Simulation summary

Task: estimate the r²SCAN result for tetragonal CsIBrF (I4/mmm).
Answer: unit-cell volume (16 atoms) 574.9 Å³ and volume per atom 35.93 Å³

Task: estimate the PBEsol result for orthorhombic Sc2Nb3Mn9Al (Imma).
Answer: cell volume V (Z = 4) 791.4 Å³